First-principles data

BaAg₂SiTe₂Se₂ (C2, no. 5) by r2SCAN with spin–orbit coupling -> spin-orbit-induced spin splitting in the valence band 1 meV, spin-splitting parameter α of the valence band 0.15 eV Å, SOC-induced conduction-band spin splitting 6 meV, spin-splitting parameter α of the conduction band 0.25 eV Å
V₃Au₂ (I4/mmm, no. 139), Cu at infinite dilution by r²SCAN (remark: it replaces Au) -> solution energy at the solubility limit 0.22 eV, solute relaxation volume -5.5 Å³ per solute atom
GaMo3Te3 (P-3) by r2SCAN+rVV10 -> crystal density 7.29 g/cm^3, ΔE vs. competing phases 85 meV/atom, energy of cohesion 4.28 eV per atom
PtBe₅ (F4̄3m, no. 216), holes by HSE06 with spin–orbit coupling -> maximum power factor divided by relaxation time at 300 K 23 ×10¹⁰ W/(m K² s), maximum power factor divided by relaxation time at 600 K 62 ×10¹⁰ W/(m K² s), maximum power factor divided by relaxation time at 900 K 95 ×10¹⁰ W/(m K² s)
LiLa₂VO₆ (P2₁/c, no. 14) by r²SCAN -> atomic volume 11.7 Å³ per atom
YNi₂B₂ (C2/c, no. 15) by r²SCAN -> per-atom electron population of the occupied Y(4d) states 2.0, normalized first moment of the occupied Y 4d projected density of states about EF -3.09 eV, per-atom electron population of the occupied Ni(3d) states 8.7, normalized first moment of the occupied Ni 3d projected density of states about EF -2.71 eV, per-atom electron population of the occupied B(2p) states 2.7, normalized first moment of the occupied B 2p projected density of states about EF -4.11 eV
amorphous AlLaON (32.9 at.% Al, 9.8 at.% La, 43.5 at.% O and 13.7 at.% N) by r2SCAN+rVV10 (remark: a learned potential made the glass) -> κ_min (Cahill-Pohl, 300 K) 1.1 W/m·K, κ_min (Cahill-Pohl, high-T limit) 1.4 W/m·K, vL 6.46 km s⁻¹, vT 3.44 km s⁻¹
NaBi₃O₃SICl (P2₁/m, no. 11) by r2SCAN+rVV10 -> area-averaged γ of the equilibrium crystal shape (ECS) 0.27 J/m^2, largest {hkl} Wulff area fraction 68 %, Wulff shape flatness 4.03, particle elongation (Gibbs–Wulff construction) 1.08, equilibrium morphology sphericity 0.66, formation energy of a 5 nm nanoparticle -1.229 eV per atom
NbPd₂Se₃ (P2₁/m, no. 11) by r2SCAN+rVV10 -> lightness in the CIE L*a*b* color space 70, redness (a*) -2, CIELAB b* 0.00, C*ab 3
(001)-oriented LaY₃S₆ surface (P2₁/m, no. 11), S-terminated, with YS beneath, from the bulk band edges by r²SCAN -> surface ionization potential (IP) 5.20 eV
FrRbSe₂ (P6̄2m, no. 189) by r2SCAN+rVV10 -> average Fr Bader charge 0.77 e, average Rb Bader charge 0.80 e, average Se Bader charge -0.79 e
BaZn3V2O8(OH)2 (R-3m), O vacancy, site 18h at 0.16 0.84 0.56 by HSE (remark: By its imaginary polar vibration the perfect crystal would distort at 0 K, and these numbers are for the undistorted form) -> (+1/+2) level relative to the valence band maximum 3.00 eV, (+1/+2) level's depth below the conduction band minimum 1.66 eV
KDyMo₂O₈ (Pbcn, no. 60) by r²SCAN -> bulk modulus divided by modulus of rigidity 1.94, longitudinal sound velocity 3.60 km s⁻¹, sound velocity vT (shear mode) 1.99 km s⁻¹, mean acoustic wave velocity 2.22 km s⁻¹, Debye characteristic temperature 265 K, amorphous limit of the lattice thermal conductivity 0.68 W/m·K
amorphous aluminum zirconium oxide (Al₀.₇₆Zr₀.₂₄O₁.₆₂) by r2SCAN+rVV10 (remark: a learned potential made the glass; this method failed its lab check; its conductivities tend to be low) -> thermal conductivity at 600 K from Allen-Feldman theory 1.52 W/m·K
Ni₉AlB₈ (Cmcm, no. 63) by r²SCAN -> incompressibility 254 GPa
ScSb₃S₆ (P2₁/m, no. 11) by r2SCAN+rVV10 -> shear modulus μ 18.8 GPa, Young's modulus 47.8 GPa, Poisson ratio (ν) 0.27, crystal density 4.28 g/cm^3, bulk modulus 31.9 GPa, Ranganathan–Ostoja-Starzewski anisotropy index 1.8
Ca₂Se₇O₁₆ (P1, no. 1), temperature: 300 by Boltzmann equation in r2SCAN -> mean phonon thermal conductivity at 300 K calculated with the r2SCAN functional 0.69 W/m·K, lowest directional κL at 300 K (r2SCAN, phonon BTE) 0.53 W/m·K, κL,max/κL,min at 300 K (r2SCAN, BTE) 1.49, r2SCAN BTE mode-averaged phonon linewidth normalized by frequency at 300 K 5.62 %, r2SCAN BTE coherent share of κ_lat at 300 K 49.92 %
Hf2Ta2C3 (C2/m), (201) surface by r²SCAN -> electron work function 3.74 eV
CaLaRu₂Si₂ (P4mm, no. 99) by r²SCAN -> ρλ along the worst axis 22.5 ×10⁻¹⁶ Ω m²
Sr2Ir2ZnGa (Ibam) by r²SCAN -> principal EFG component Vzz at the Sr site -0.96 ×10²¹ V/m², EFG asymmetry parameter η at the Sr site 0.22, absolute value of eQV_zz/h at the strontium nucleus 7.10 MHz, highest-frequency Sr NQR line 1.18 MHz, principal EFG component Vzz at the Zn site 1.33 ×10²¹ V/m², EFG asymmetry parameter η at the Zn site 0.16
NdNiAl (P6̄2m, no. 189) by r²SCAN -> E_form -0.51 eV per atom
Bi2OTe2 (C2/m) by r2SCAN+D3(BJ) -> lowest Γ-point phonon frequency excluding acoustic modes (imaginary reported as negative) 34.71 cm^-1
BaFe₂CmO₅ (P4/mmm, no. 123) by r2SCAN+U -> atomic volume 13.2 Å³ per atom
amorphous Te-Ge-Si-Se (22 at.% Ge, 20 at.% Si and 7 at.% Se, balance Te) by r2SCAN with HSE06's shift (remark: a learned potential made the glass; this method failed a lab check: Tauc gap, between like materials) -> computed Tauc gap 1.04 eV